Calculated properties

compound; space group; case; theory; result
LiTiPtIn; F-43m; temperature: 600, carriers: holes, doping: 19; AMSET, without screening, in r²SCAN with spin-orbit coupling; "μp at 600 K from AMSET 11 cm²/Vs; AMSET-predicted Seebeck coefficient α at nh = 10¹⁹ cm⁻³ and T = 600 K 642 μV K⁻¹; AMSET power factor S²σ at optimal hole doping at 600 K 85.0 μW/(cm K²)"
Nb5YK2O15; No. 65; -; r²SCAN; "shear modulus μ 89.5 GPa; Young's modulus (Y) 230 GPa; Poisson's ratio σ 0.28; density 4.69 g cm⁻³; B 177 GPa; universal elastic anisotropy index 0.65"
ordered CsK0.5Li0.5Te; No. 72; -; r²SCAN+rVV10; "Te 5p electron count per atom (filled states) 5.3; band center ε_5p − E_VBM of occupied Te states -0.61 eV"
GaPd4Sr2Sb3; No. 115; -; r²SCAN; "principal EFG component Vzz at the Sr site 1.15 ×10²¹ V/m²; η of the EFG at Sr 0.97; magnitude of e²qQ/h at the Sr site 8.48 MHz; maximum strontium nuclear quadrupole resonance (NQR) frequency 1.30 MHz; principal EFG component Vzz at the Ga site -3.95 ×10²¹ V/m²; η of the EFG at Ga 0.00"